First-principles data

Within PET-MAD-S 1.6 (machine-learned potential), BaSrZnP2 (space group Cmc21) is found to have a unit cell volume (20 atoms) of 534.6 Å³.
La2NiSb (space group Pnma) was studied in HSE12, where its unit cell volume equals 442.7 Å³ and its number of formula units Z equals 4.
GaAl4P5 (space group Imm2) was studied in r2SCAN+D4, where its unit cell volume (20 atoms) equals 406.2 Å³.
Within r2SCAN+SOC, PdNiSi2 (space group Pmc21) is found to have a unit cell volume of 106.5 Å³ and a number of formula units Z of 2.
Within r2SCAN+rVV10, RbKPS4 (space group P21/m) is found to have a unit cell volume (14 atoms) of 426.9 Å³.
Within r2SCAN+D3(BJ), C14H24Si2 (space group C2/m) (remark: doubtful: two programs disagree under rVV10) is found to have a unit cell volume of 760.0 Å³ and a number of formula units Z of 2.
Within DFT-PBEsol, FeCoPtNi (space group Pmmm) is found to have a unit cell volume of 47.64 Å³, a number of atoms in the cell of 4 and a volume per atom of 11.91 Å³.
Within DFT-PBEsol, HfZrMoGe2 (space group Cmmm) is found to have a unit cell volume (20 atoms) of 345.3 Å³.
β-MgAgSb (space group P4/nmm) was studied in DFT-PBEsol, where its unit cell volume (Z = 2) equals 130.2 Å³.
Sn3AsO4F3 (space group R3) was studied in DFT-r2SCAN, where its unit cell volume (hexagonal axes, Z = 3) equals 606.2 Å³ and its volume per atom equals 18.37 Å³.
Within r2SCAN+D3, (H3O)SiH3F2 (space group R3) is found to have a unit cell volume (hexagonal axes) of 278.4 Å³, a number of formula units Z of 3 and a volume per atom of 9.280 Å³.
AcMnTeO6 (space group P312) was studied in DFT-PBEsol (remark: doubtful), where its unit cell volume (Z = 1) equals 124.0 Å³ and its volume per atom equals 13.78 Å³.
Within PBE+D3(BJ), SnSSe (space group P-3m1) is found to have a unit cell volume (Z = 2) of 144.2 Å³.
PtNi2Cu3 (space group P-6m2) was studied in DFT-HSE06, where its unit cell volume (6 atoms) equals 73.36 Å³ and its volume per atom equals 12.23 Å³.
Within DFT-PBEsol, ordered In0.5Al0.5Bi (space group I-42d) is found to have a unit cell volume (16 atoms) of 556.5 Å³.
CrPt4CoP (space group P4/mmm) was studied in DFT-HSE06 (remark: doubtful), where its unit cell volume equals 103.0 Å³ and its number of formula units Z equals 1.
LaSiAl (space group P63/mmc) was studied in rVV10, where its unit cell volume equals 139.7 Å³, its number of formula units Z equals 2 and its volume per atom equals 23.28 Å³.
KLaSn2O6 (space group P4/mmm) was studied in DFT-PBEsol, where its unit cell volume equals 134.0 Å³, its number of formula units Z equals 1 and its volume per atom equals 13.40 Å³.
Within DFT-PBE, O3-NaRhO2 (space group R-3m) is found to have a unit cell volume (hexagonal axes) of 134.6 Å³ and a number of atoms in the cell of 12.
Ti3MoB2 (space group Amm2) was studied in DFT-r2SCAN, where its unit cell volume equals 149.2 Å³ and its number of atoms in the cell equals 12.
Mg4PtCu3 (space group P4/mmm) was studied in DFT (LDA), where its unit cell volume equals 115.6 Å³ and its number of formula units Z equals 1.
Within DFT (LDA), hcp Cu is found to have a unit cell volume of 21.96 Å³ and a number of atoms in the cell of 2.
Within DFT-PBEsol, Rb2Cs2ThO4 (space group C2/m) is found to have a unit cell volume (Z = 2) of 435.6 Å³.
coesite (SiO2) (space group C2/c) was studied in BKS (force field), where its unit cell volume equals 555.8 Å³ and its number of atoms in the cell equals 48.